Computed values

Hf2SnS3Se3 in P3m1, trigonal by r2SCAN+rVV10 -> minimum optical phonon frequency ω_min at the Γ point (imaginary modes negative) 18.54 cm-1
LuHAt2 in P6_3/mmc, hexagonal, under an applied pressure of 4 GPa by rVV10 -> minimum optical phonon frequency ω_min at the Γ point (imaginary modes negative) 20.14 cm-1
RuPtZnAl in F-43m, cubic by HISS -> minimum optical phonon frequency ω_min at the Γ point (imaginary modes negative) 188.8 cm-1
ZrCoSi2 in R-3m, rhombohedral by PET-OMat-S (machine-learned potential) -> minimum optical phonon frequency ω_min at the Γ point (imaginary modes negative) 178.7 cm-1
Rb2GeF4Br2 in I4/mmm, +2.25% biaxial strain in the (100) plane, other dimensions held by DFT (PBEsol) -> minimum optical phonon frequency ω_min at the Γ point (imaginary modes negative) 41.80 cm-1, ⟨ε_∞⟩ 2.306, direction-averaged n(0) 1.519
Ba2OsBiO6 in R-3, rhombohedral, +1.5% uniaxial deformation along [1-100], cell otherwise fixed by MACE-MPA-0 (machine-learned potential) (remark: not the ground state) -> minimum optical phonon frequency ω_min at the Γ point (imaginary modes negative) 50.97 cm-1
K2BeGeTe4 in I-4, tetragonal, +2% equibiaxial strain in (001) by DFT (PBEsol) -> minimum optical phonon frequency ω_min at the Γ point (imaginary modes negative) 37.82 cm-1, ⟨ε_∞⟩ 8.156, direction-averaged n(0) 2.856
RbOsF6 in R-3, rhombohedral, fixed KOsF6 cell by DFT (r2SCAN) -> minimum optical phonon frequency ω_min at the Γ point (imaginary modes negative) 92.66 cm-1